First-principles data

Compound, Space group, System, Method, Remark, Defect formation energy with EF halfway between the VBM and CBM [eV]
ZnIn2Te3Se, P1, "In vacancy, site 1a at 0.48 0.52 1.0, in the growth that favours it most", r2SCAN+rVV10 with HSE06 band edges, -, 1.92
Sn2P2Se6, P21/c, "interstitial H, in the growth that favours it most", r2SCAN+rVV10 with HSE06 band edges, further charges may be stable, 1.39
Zn3InGaO6, R3m, "O vacancy, site 3a at 0 0 0.35, in the growth that favours it most", r2SCAN with HSE06 band edges, -, -0.44
Ag2ZnSiSe4, I-4, "F on Se's site, in the growth that favours it most", r2SCAN with HSE06 band edges, -, 1.30